[r2SCAN+U] CsCrAs2O7 [P21/c]: energy separation to the next valence band of the same spin = 0.00 eV